First-principles data

Within DFT-r2SCAN, triclinic CsCuCo2O6 in P-1, no. 2 is found to have a volume of the unit cell (20 atoms) of 293.2 Å³.

Within r2SCAN+rVV10, trigonal Cs2PtC2 in P-3m1, no. 164 is found to have a unit cell volume (5 atoms) of 142.2 Å³.

InGaP2 in P3m1 was studied in PET-OMat-S (machine-learned potential), where its volume of the unit cell equals 94.59 Å³ and its number of formula units Z equals 1.

Within DFT-PBE, cubic KBiTi2O6 in Fm-3m, no. 225 is found to have a unit cell volume of 483.5 Å³ and a number of formula units Z of 4.

orthorhombic strontium cerate was studied in DFT-r2SCAN, where its cell volume V equals 318.8 Å³ and its number of atoms in the cell equals 20.

tetragonal Re2FeB2 in P4/mbm, no. 127 was studied in DFT-r2SCAN, where its unit cell volume (10 atoms) equals 99.26 Å³.

cubic Mg2IrZn in Fm-3m, no. 225 was studied in r2SCAN+rVV10, where its unit cell volume equals 245.9 Å³ and its number of formula units Z equals 4.

CaNiC in P42/mmc was studied in SOGGA, where its unit cell volume (Z = 2) equals 91.96 Å³.

eta-AuSn4 in Ccce, no. 68 was studied in DFT-r2SCAN, where its unit cell volume (Z = 4) equals 509.6 Å³ and its volume per atom equals 25.48 Å³.

hexagonal CsBC in P-6m2, no. 187 was studied in DFT-PBEsol, where its volume of the conventional unit cell (3 atoms) equals 43.76 Å³ and its volume per atom equals 14.59 Å³.

monoclinic Mn6InGa3Al2 in Cm, no. 8 was studied in MACE-MPA-0 (machine-learned potential) (remark: doubtful: it relaxed to a cell whose proportions differ from the given one's by over 8%), where its unit-cell volume (Z = 2) equals 341.1 Å³.

monoclinic Na7Ti12O28 in Pm, no. 6 was studied in DFT-r2SCAN, where its cell volume equals 582.3 Å³ and its number of atoms in the cell equals 47.

SrLuCuS3 in Cmcm was studied in DFT-PBE, where its volume of the unit cell equals 513.4 Å³ and its number of atoms in the cell equals 24.

Within DFT-r2SCAN, GdAlO2 in P21/c is found to have a conventional cell volume (Z = 20) of 1015 Å³ and a volume per atom of 12.69 Å³.

Within DFT-HSE06, MgPb2HgSe4 in I-42m is found to have a unit cell volume of 537.5 Å³, a number of atoms in the cell of 16 and a volume per atom of 33.60 Å³.

Within DFT-r2SCAN, monoclinic Nb2IrZn2Ga in C2/m, no. 12 is found to have a unit cell volume of 181.1 Å³, a number of atoms in the cell of 12 and a volume per atom of 15.09 Å³.

gold was studied in DFT-PBE, where its cell volume (4 atoms) equals 71.78 Å³.

Ruddlesden-Popper SrLa2Al2O7 in I4/mmm was studied in DFT-r2SCAN, where its unit cell volume (Z = 2) equals 289.2 Å³ and its volume per atom equals 12.05 Å³.

Within DFT-PBEsol, trigonal SnPbSi in P3m1, no. 156 is found to have a conventional cell volume of 187.1 Å³ and a number of atoms in the cell of 6.

tetragonal Mn2Al2PbSi in P4mm, no. 99 was studied in MACE-MPA-0 (machine-learned potential), where its volume of the conventional unit cell equals 98.85 Å³ and its number of formula units Z equals 1.

ZnNSe3 in C2/m was studied in PBE+D3(BJ), where its volume of the unit cell (20 atoms) equals 387.6 Å³.

Within DFT-r2SCAN, monoclinic Cu3P11 in Cm, no. 8 is found to have a unit cell volume of 504.0 Å³, a number of formula units Z of 2 and a volume per atom of 18.00 Å³.

fcc calcium in Fm-3m, no. 225 was studied in r2SCAN+D3(BJ), where its unit cell volume equals 170.3 Å³ and its number of atoms in the cell equals 4.

monoclinic cadmium metastannate in C2/m, no. 12 was studied in SevenNet-0 (machine-learned potential), where its cell volume V (Z = 4) equals 291.3 Å³.